Simulation summary

| compound | symmetry | functional | permittivity at 633 nm (ε1) | permittivity at 633 nm (ε2) |
|---|---|---|---|---|
| AgCa2Si | Fm-3m, No. 225 | r2SCAN meta-GGA | -0.25 | 16 |
| AuCu2Zn2 | C2/m, No. 12 | r2SCAN meta-GGA | -16 | 5.1 |
| Ca2Mg3Ir | P63/mmc | r2SCAN meta-GGA | -7.1 | 14 |
| Ge3LaRu | I4mm, No. 107 | r2SCAN meta-GGA | -0.45 | 24 |
| SnIrSe3 | P21/m | r2SCAN+rVV10 | 9.6 | 15 |
| Au8CuIn2 | Immm, No. 71 | r2SCAN meta-GGA | -13 | 8.2 |
| In2Ir2Sr | P21/m, No. 11 | r2SCAN meta-GGA | -7.5 | 20 |
| AgSnSr2 | P4/mmm, No. 123 | r2SCAN meta-GGA | -4.6 | 10 |
| InS6Ta3 | P63/mcm, No. 193 | r2SCAN meta-GGA | 8.6 | 1.1 |